Computed values

r²SCAN+rVV10 gives Hg$_{32}$Be$_7$RhSe$_{40}$ (space group #81) a formation energy of -0.3 eV per atom. PET-MAD-S 1.6 (machine-learned potential) gives KLaSnF$_6$ (space group #143) a formation energy of -3.5 eV per atom. LDA predicts that Sn5GeAs6 (space group Cm) (remark: doubtful: it includes the strain energy of another functional's geometry) has a formation energy of 0.0 eV per atom. In experiments on SiO2 (α), the formation enthalpy is -910.7 kJ/mol, or -3.146 eV/atom (single crystal, 298.15 K, calorimetry). r2SCAN gives silicon(IV) oxide (SiO$_2$) (space group #46) a formation energy of -3.0 eV per atom. r2SCAN gives Mg$_4$Ag$_2$In$_3$ (space group #2) a formation energy of -0.1 eV per atom. r2SCAN gives BiGaCr$_2$S$_6$ (space group #11) a formation energy of -0.8 eV per atom. r2SCAN gives KOs$_2$O$_6$ (space group #227) a formation energy of -1.3 eV per atom. PET-OMat-S (machine-learned potential) gives Cu$_2$Ge$_4$SbAs$_5$ (space group #8) a formation energy of 0.0 eV per atom. r2SCAN predicts that Ni$_4$ZnN (space group #15) has a formation energy of -0.1 eV per atom. r²SCAN+U predicts that MgMnVO$_4$ (space group #74) has a formation energy of -2.6 eV per atom. r2SCAN gives NiTi$_2$S$_4$ (space group #12) a formation energy of -1.3 eV per atom. HSE06 gives KHg$_2$BSe$_2$S$_2$ (space group #31) a formation energy of -0.5 eV per atom. r2SCAN predicts that SrCaRu$_2$Si$_2$ (space group #99) has a formation energy of -0.7 eV per atom. r2SCAN predicts that La$_6$Ni$_6$P$_{17}$ (space group #217) has a formation energy of -1.0 eV per atom. r²SCAN+rVV10 gives InSn$_3$Te$_4$ (space group #123) a formation energy of -0.3 eV per atom. r²SCAN+rVV10 predicts that FrNbS$_4$ (space group #15) has a formation energy of -1.0 eV per atom. HSE06 gives In$_2$MnZnF$_6$ (space group #225) a formation energy of -2.2 eV per atom. r²SCAN+rVV10 predicts that Mg2PdAgGeSb (space group I212121) has a formation energy of -0.3 eV per atom. PBEsol predicts that MgCd$_4$S$_3$Se$_2$ (space group #160) has a formation energy of -0.7 eV per atom. r2SCAN gives MgPtGa$_6$ (space group #12) a formation energy of -0.2 eV per atom. PET-OMAD-S (machine-learned potential) gives silver bismuth ditelluride (AgBiTe$_2$) (space group #166) (started as P-3m1) a formation energy of -0.1 eV per atom. HSE06 predicts that BaAgSb (space group #194) has a formation energy of -0.9 eV per atom. MACE-MPA-0 (machine-learned potential) predicts that Sc$_3$ZnO (space group #176) has a formation energy of -1.4 eV per atom. revPBE+D3 predicts that huntite-type gadolinium ferroborate (remark: D3 may have made this false) has a formation energy of -2.0 eV per atom. r2SCAN predicts that VMn4Ni15 (space group P4/mmm) has a formation energy of -0.2 eV per atom. r2SCAN predicts that TiTa$_{11}$WSi$_3$B$_{14}$ (space group #59) has a formation energy of -0.8 eV per atom. r2SCAN gives RaPtAsO$_6$ (space group #149) a formation energy of -1.5 eV per atom. HSE06 predicts that Sc$_4$GeTe$_4$ (space group #12) (remark: doubtful: it includes the strain energy of another functional's geometry) has a formation energy of -1.4 eV per atom. MACE-MPA-0 (machine-learned potential) predicts that SnPbGe$_2$ (space group #26) has a formation energy of 0.1 eV per atom. vdW-DF3-opt2 gives Sc3Pt4In (space group R-3m) (remark: doubtful: it includes the strain energy of another functional's geometry) a formation energy of -1.1 eV per atom. r2SCAN gives NaLi$_3$H$_4$Se$_4$ (space group #3) a formation energy of -0.7 eV per atom. r2SCAN gives Sc$_4$Zr$_2$SiN$_8$ (space group #12) a formation energy of -1.7 eV per atom.